Formula, Symmetry, System, measured, Theory, Remark, Result
HNaO7P2Zn, P-1, -, -, DFT (r2SCAN), -, stiffness coefficient c11 128 GPa; stiffness coefficient c12 59.1 GPa; stiffness coefficient c13 38.8 GPa; stiffness coefficient c22 113 GPa; stiffness coefficient c23 26.8 GPa; stiffness coefficient c33 112 GPa
BaLi2Mg2Si2, R-3m, -, -, HSE06+SOC, -, undoped a-axis Seebeck coefficient at 300 K 22 uV/K; undoped a-axis Seebeck coefficient at 600 K 21 uV/K; undoped a-axis Seebeck coefficient at 900 K 17 uV/K; Seebeck coefficient Sc of the undoped material at 300 K -166 uV/K; Seebeck coefficient Sc of the undoped material at 600 K -155 uV/K; Seebeck coefficient Sc of the undoped material at 900 K -152 uV/K
Ga5ZnZr6, Immm, -, -, DFT (r2SCAN), -, average net Bader charge per Zr atom 1.00 e; average net Bader charge per Zn atom -0.80 e; average net Bader charge per Ga atom -1.04 e
Sc2Hf3N4, P-3m1, -, -, DFT (r2SCAN), -, electronic density of states at the Fermi level N(EF) 0.34 per eV per atom
C2HfNb3Sn2, P3m1, -, -, DFT (r2SCAN), -, hafnium 5d occupation number per atom 3.0; mean energy of the filled hafnium 5d states measured from the Fermi level -3.42 eV; niobium 4d occupation number per atom 4.2; mean energy of the filled niobium 4d states measured from the Fermi level -3.21 eV; tin 5s occupation number per atom 1.4; mean energy of the filled tin 5s states measured from the Fermi level -8.00 eV
β-N4Si3, -, P–O complex (P_{Si}–O_{N}), -, hybrid DFT (HSE06), some electrons of O_N–P_Si(-4) may be the host's own; O_N–P_Si(-4) may not be converged, total magnetic moment in charge state -4 0 μ_B
KPO3NH3, P21/c, -, -, DFT (r2SCAN), -, modulus of rigidity 16.9 GPa; modulus of elasticity in tension 43.4 GPa; Poisson's ratio (μ) 0.28; theoretical density 2.08 g/cm3; modulus of hydrostatic compression 32.0 GPa; Ranganathan–Ostoja-Starzewski anisotropy index 0.58
Bi2Na3PSr3, P-62m, -, -, r2SCAN+rVV10, -, EFG tensor eigenvalue Vzz for P 0.094 ×10²¹ V/m²; (Vxx − Vyy)/Vzz at the P site 0.00
monoclinic HfO2, P21/c, vacancy–vacancy complex (V_{O}–V_{O}), -, DFT (r2SCAN), -, "Eb ((V_{O}-V_{O})⁺⁴ from V_{O}⁺² + V_{O}⁺², positive means attraction) -0.84 eV; Eb ((V_{O}-V_{O})⁺³ from V_{O}⁺¹ + V_{O}⁺², positive means attraction) -0.38 eV; Eb ((V_{O}-V_{O})⁺² from V_{O}⁺¹ + V_{O}⁺¹, positive means attraction) -0.28 eV; Eb ((V_{O}-V_{O})⁺¹ from V_{O}⁰ + V_{O}⁺¹, positive means attraction) 0.18 eV; Eb ((V_{O}-V_{O})⁰ from V_{O}⁰ + V_{O}⁰, positive means attraction) 0.07 eV; Eb ((V_{O}-V_{O})⁻¹ from V_{O}⁻¹ + V_{O}⁰, positive means attraction) 0.47 eV"
cubic NNi4, -, "(111)-oriented surface, terminated by half a plane of N over 4 Ni", -, DFT (r2SCAN), -, vertical relaxation of surface nitrogen (negative towards the centre of the slab) -0.33 Å
B4C, Cm, -, -, DFT (r2SCAN), -, maximum Pockels coefficient r_max 0.23 pm/V; max. electro-optic FOM (n³r) 4.11 pm/V; largest n³r divided by the dielectric constant along the field 0.56 pm/V
AgAlHg2Te4, I-42m, pressure: 3 GPa, -, hybrid DFT (HSE06), -, a 6.351 Å; cell parameter along the c axis 12.33 Å; theoretical density 6.987 g/cm3; mean NN distance 2.659 Å; distance from mercury to the closest atom in its first coordination shell 2.782 Å; maximum first-shell Hg–neighbour separation r_max 2.782 Å
Cs3Ga2F9, P63/mmc, -, -, DFT (r2SCAN), -, hole effective mass in the ab plane 20 m_0; hole effective mass along c 9.5 m_0
BrHoMoO4, P-1, -, -, DFT (r2SCAN), -, shortest Mo–O bond length 1.74 Å; shortest Ho–O bond length 2.24 Å; shortest Ho–Br bond length 2.88 Å
Ag2Br6KV, P1, -, -, r2SCAN+U+rVV10, -, magnetic moment on the vanadium atom 1.88 μ_B
γ′-Fe4N, -, -, formation enthalpy -10.5 kJ/mol (γ'), hybrid DFT (HSE06), -, formation energy per atom -0.06 eV atom⁻¹
CoFeGe4, Cmmm, -, -, r2SCAN+SOC, -, net spin magnetization 0.12 T
AgCrO2F2, P21/m, -, -, r2SCAN+U, -, density of states effective mass for electrons 7.7 m_0; electron effective density of states (Nc) at 300 K 5.4e+20 per cm³; ΔE to next CB (same spin) 0.08 eV; hole effective mass 4.6 m_0; density-of-states mass md* for holes 8.3 m_0; effective DOS Nv (T = 300 K) 5.9e+20 per cm³
GeRb2Se4Zn, I-42m, "biaxially strained by -3% in the (100) plane, cell otherwise fixed", -, DD-RSH-CAM, -, computed lowest direct band-gap energy E_dir 3.681 eV
ScRhGa, P-62m, -, -, DFT (r2SCAN), -, volume 16.8 Å³ per atom
F2I2SrYb, P4mm, -, -, r2SCAN+rVV10, -, convex hull distance ΔE_hull 12 meV/atom; cohesion energy 4.53 eV atom⁻¹; theoretical density 6.08 g/cm3; spin-orbit-corrected formation energy per atom -3.017 eV atom⁻¹
AgLaS2SeSr, Cmcm, hole-type charge carriers, -, r2SCAN+SOC, -, S at carrier concentration 1e+18 cm⁻³ and T = 300 K 562 uV/K; S at carrier concentration 1e+19 cm⁻³ and T = 300 K 368 uV/K; S at carrier concentration 1e+20 cm⁻³ and T = 300 K 196 uV/K; S at carrier concentration 1e+21 cm⁻³ and T = 300 K 69 uV/K
Cu2Ga2Pd, C2/m, -, -, DFT (r2SCAN), -, interband ε2 at 0.5 eV 44; interband ε2 at 0.75 eV 34; interband ε2 at 1 eV 28; interband ε2 at 1.25 eV 24; interband ε2 at 1.5 eV 20; interband ε2 at 2 eV 15
AuNbTa2, Cmmm, -, -, DFT (r2SCAN), -, tantalum 5d occupation number per atom 4.0; mean energy of the filled tantalum 5d states measured from the Fermi level -1.88 eV; niobium 4d occupation number per atom 4.2; mean energy of the filled niobium 4d states measured from the Fermi level -1.81 eV; gold 5d occupation number per atom 9.5; mean energy of the filled gold 5d states measured from the Fermi level -5.32 eV
Au4Cr, C2/m, "biaxially strained by +4.5% in the (001) plane, cell otherwise fixed", -, DFT-PBEsol, -, mean NN distance 2.884 Å; distance from chromium to the closest atom in its first coordination shell 2.885 Å; maximum first-shell Cr–neighbour separation r_max 2.979 Å
In2SiS3, P-1, "(100) surface, ending in In over S, from the bulk band edges", -, hybrid DFT (HSE06), -, VBM depth below vacuum 4.99 eV
AlH6La, R-3m, "(01-12)-oriented surface, terminated by H over 2 H, from the bulk band edges", -, hybrid DFT (HSE06), -, VBM depth below vacuum 6.10 eV
Hg3CdS4, Pmn21, "In on Cd's site, in the growth that favours it most", -, r2SCAN+rVV10 with HSE06 band edges, -, formation energy in the +1 charge state with the Fermi level at the valence band maximum -0.95 eV; formation energy in the 0 charge state with the Fermi level at the valence band maximum -0.07 eV
Ni6SiV, P4/mmm, -, -, DFT (r2SCAN), -, saturation magnetisation μ_0M_s 0.057 T; Fermi-level spin polarization 44 %
KLaO2(0001) covered by Pt(111), -, -, -, r2SCAN+rVV10, this method failed a lab check: work of separation, work of separation W_sep 0.637 J/m^2
BaZn2(PO4)2, R-3, -, -, DFT (r2SCAN), -, density of states effective mass for electrons 0.48 m_0; electron effective density of states (Nc) at 300 K 8.3e+18 per cm³; energy separation to the next conduction band 2.70 eV; hole effective mass 3.0 m_0; density-of-states mass md* for holes 8.4 m_0; effective DOS Nv (T = 300 K) 6.1e+20 per cm³
Cd4MnSe4Te, I-4, -, -, hybrid DFT (HSE06), -, computed band-gap energy 1.45 eV